crystal; space group; case; theory; remark; result
Sr2C3; Fdd2; -; HSE06 + spin-orbit coupling; -; "undoped Seebeck coefficient (a, 900 K) -278 μV/K; undoped Seebeck coefficient (b, 900 K) -576 μV/K; undoped Seebeck coefficient (c, 900 K) 212 μV/K"
trigonal Ba3MgTaNbO9; P3m1, #156; -; r²SCAN; -; r2SCAN gap without the coupling 3.53 eV
hexagonal CaCuAs; P63/mmc, #194; -; AM05; without LO-TO splitting; highest zone-center phonon frequency 254 cm-1
InAl2As3; Imm2; +2% uniaxial strain along [001]; SevenNet-0 (machine-learned potential); -; volume 25.5 Å³/atom
hexagonal Y10In3Te3; P-62m, #189; -; r²SCAN; -; "field gradient Vzz (In) 8.06 ×10²¹ V/m²; field gradient's asymmetry (In) 0.14; quadrupole coupling size (In) 150 MHz; highest NQR line (In) 25.0 MHz; field gradient Vzz (Te) -2.98 ×10²¹ V/m²; field gradient's asymmetry (Te) 0.83"
rhombohedral ordered Hf0.75Ti0.25Se2; R-3m, #166; 2D sheet, 2 ML; HSE06+D3; -; cleavage energy 0.25 J/m2
FrRbAs3; Fmmm; -; HSE; -; calculated band gap 0.85 eV
monoclinic (VO)2F4·3H2O; C2/c, #15; -; r²SCAN+U+rVV10; -; "rms displacement along one axis at 298 K (V) 0.093 Å; rms displacement along one axis at 298 K (O) 0.128 Å; rms displacement along one axis at 298 K (H) 0.177 Å; rms displacement along one axis at 298 K (F) 0.117 Å"